Computed values

Q: What does DFT (r2SCAN) give for intermetallic Hf2TaMoMn5 in #166?
A: The unit cell volume (hexagonal axes) is 830.0 Å³, the number of formula units Z is 6 and the volume per atom is 15.37 Å³.

Task: estimate the SOGGA result for intermetallic Ca2RuGa3 in #166.
Answer: conventional cell volume (hexagonal axes) 330.7 Å³, number of atoms in the cell 18 and volume per atom 18.37 Å³

Task: estimate the DFT-PBEsol result for SnPtS2Se2 in C2.
Answer: volume of the conventional unit cell 284.3 Å³ and number of formula units Z 2

Task: estimate the DFT-PBE result for titanium antimonide (Ti2Sb) in #139.
Answer: unit-cell volume 228.0 Å³, number of atoms in the cell 12 and volume per atom 19.00 Å³

Q: What does DFT (r2SCAN) give for Sr3LaO4 in C2/m?
A: The conventional cell volume is 273.4 Å³ and the number of atoms in the cell is 16.

Task: estimate the DFT-PBEsol result for hafnium tantalum tungsten silicide (Hf4TaW3Si4) in #121.
Answer: unit cell volume 402.0 Å³, number of atoms in the cell 24 and volume per atom 16.75 Å³

Q: What does DFT-PBE give for intermetallic Co4Pd in #71?
A: The cell volume is 118.9 Å³ and the number of formula units Z is 2.

Task: estimate the PET-MAD-S 1.6 (machine-learned potential) result for potassium tantalum oxide (KTaO3) in #63.
Answer: unit cell volume 394.0 Å³ and number of atoms in the cell 20

Q: What does PBE+U give for calcium cadmium chromium oxide (Ca2CdCrO5) in #9?
A: The cell volume V (Z = 4) is 531.4 Å³.

Task: estimate the PET-OMAD-S (machine-learned potential) result for scandium indium aluminum nitride (Sc2In3AlN6) in #12.
Answer: unit cell volume (Z = 2) 274.0 Å³

Task: estimate the DFT (r2SCAN) result for LaLuSe2S in P21/m.
Answer: cell volume 783.3 Å³ and number of atoms in the cell 30

Task: estimate the DFT (r2SCAN) result for sodium lithium zinc phosphide (NaLi2Zn3P3) in #160.
Answer: cell volume V (hexagonal axes, 27 atoms) 430.6 Å³

Q: What does DFT (r2SCAN) give for delafossite InCuO2?
A: The conventional cell volume (hexagonal axes) is 164.0 Å³ and the number of atoms in the cell is 12.

Task: estimate the PET-OMat-S+D3(BJ) (machine-learned potential) result for Al4As3P in #215.
Answer: cell volume V (8 atoms) 176.8 Å³

Task: estimate the DFT (r2SCAN) result for Au2Ag4NaRbS4 in #12.
Answer: cell volume V (24 atoms) 642.5 Å³ and volume per atom 26.77 Å³

Q: What does DFT (r2SCAN) give for In3Ga2As2Sb3 in C2?
A: The volume of the unit cell (20 atoms) is 596.9 Å³ and the volume per atom is 29.84 Å³.

Q: What does DFT-PBEsol give for PtCuF4 in Immm?
A: The cell volume is 156.0 Å³ and the number of atoms in the cell is 12.

Q: What does DFT (r2SCAN) give for intermetallic La3Pt4Zn4 in #71?
A: The unit cell volume is 449.2 Å³, the number of formula units Z is 2 and the volume per atom is 20.42 Å³.

Q: What does DFT (r2SCAN) give for chromium chloride (CrCl) in #139?
A: The unit cell volume is 79.84 Å³ and the number of atoms in the cell is 4.

Task: estimate the PET-OMAD-S (machine-learned potential) result for chalcopyrite GaCuSe2.
Answer: cell volume (16 atoms) 343.7 Å³

Q: What does DFT (r2SCAN) give for lanthanum nickel telluride (La4NiTe) in #11?
A: The unit cell volume (12 atoms) is 378.2 Å³.

Task: estimate the DFT (r2SCAN) result for barium magnesium gallium carbide (BaMgGa2C6) in #183.
Answer: cell volume V (Z = 1) 144.6 Å³

Q: What does r²SCAN+U+rVV10 give for Cr2BrCl3 in Pm?
A: The cell volume V is 142.7 Å³ and the number of formula units Z is 1.

Task: estimate the DFT-PBE result for gold oxide (Au2O3) in #43.
Answer: unit cell volume 556.8 Å³, number of formula units Z 8 and volume per atom 13.92 Å³